DFT results

With DFT-HSE06, we obtain for SrNa$_{2}$S$_{2}$ (P-3m1) a calculated minimum direct band gap of 4.02 eV.

With DFT-r2SCAN, we obtain for Ca2Pd2Ge (Fdd2) a density of 5.67 g/cm^3, an energy relative to the most stable decomposition products of -17 meV atom⁻¹, an E$_{coh}$ per atom of 4.07 eV atom⁻¹ and a N(E$_{F}$) of 0.23 per eV per atom.